Simulation summary

Within PET-OMat-S (machine-learned potential), Rh₂Ir₄In₇Sn in Pm, #6 is found to have a cell volume V of 296.0 Å³, a number of atoms in the cell of 14 and a volume per atom of 21.14 Å³.
Within GGA-PBEsol, Li₂ZnGeO₄ (lithium zinc germanate) in C2/m, #12 is found to have a cell volume V of 142.5 Å³, a number of atoms in the cell of 16 and a volume per atom of 8.907 Å³.
BaIrRh in Imma, #74 was studied in MS-B86bl, where its cell volume V equals 240.5 Å³ and its number of formula units Z equals 4.
Within GGA-PBEsol, Re₂Al in I4/mmm, #139 is found to have a cell volume V (Z = 2) of 84.64 Å³.
Within r²SCAN, CoNi₃As₂ in Ibam, #72 is found to have a cell volume V of 294.2 Å³ and a number of formula units Z of 4.
Th₂CN in R3̄m, #166 was studied in r²SCAN, where its cell volume V (hexagonal axes) equals 220.9 Å³ and its number of atoms in the cell equals 12.
Li₂Ti₄N₅ in C2/m, #12 was studied in r²SCAN, where its cell volume V equals 227.0 Å³, its number of atoms in the cell equals 22 and its volume per atom equals 10.32 Å³.
Within GGA-PBEsol, Mg31Ru32SbP32 in Cm is found to have a cell volume V of 2788 Å³ and a number of formula units Z of 2.